{"formula": "orthorhombic Zr2TiIn3", "sg": "Cmmm", "xc": "DFT (r2SCAN)", "electrons per atom (filled shells, In 5p)": 2.3, "band centre from the Fermi level (filled shells, In 5p) [eV]": -2.94}
{"formula": "orthorhombic CsVOF3", "sg": "Pbam", "xc": "r²SCAN+rVV10", "largest atomic moment [μB]": 0.71, "magnetisation [T]": 0.00, "lead of parallel spins over the best other order [meV per magnetic atom]": -10}
{"formula": "monoclinic HfO2", "case": "N incorporated on the O sublattice (NO)", "xc": "DFT (r2SCAN)", "transition level above valence band (+4/+2) [eV]": 0.43, "transition level above valence band (+2/-1) [eV]": 0.93}
{"formula": "BaSrAu", "sg": "I4mm", "xc": "r²SCAN+rVV10", "nearest neighbours (Sr–Au) [Å]": 3.27, "nearest neighbours (Ba–Au) [Å]": 3.40}
{"formula": "rhombohedral CrMoO3", "sg": "R-3", "xc": "r²SCAN+U", "distance to the next valence band of its spin [eV]": 0.14}
{"formula": "hexagonal RbGe3TaO9", "sg": "P-6c2", "xc": "DFT (r2SCAN)", "elastic constant (C11) [GPa]": 118, "elastic constant (C12) [GPa]": 27.0, "elastic constant (C13) [GPa]": 55.0, "elastic constant (C33) [GPa]": 170, "elastic constant (C44) [GPa]": 33.0}
{"formula": "tetragonal BaWO4(001)/cubic Cu3TaS4(100) interface", "xc": "r²SCAN+rVV10 with HSE06 band edges", "valence offset (film less substrate) [eV]": -2.81, "conduction offset (film less substrate) [eV]": 0.56}
{"formula": "orthorhombic Ba2As2S5", "sg": "Pca21", "case": "(100) surface, top layer S (out of AsS), then As (out of AsS), S, S, Ba2S, As2S, S, Ba2S, S, S, AsS, AsS, S, S, Ba2S, S, As2S, Ba2S, S, S, AsS, AsS and S, from the bulk band edges", "xc": "hybrid DFT (HSE06)", "surface ionization energy [eV]": 5.7}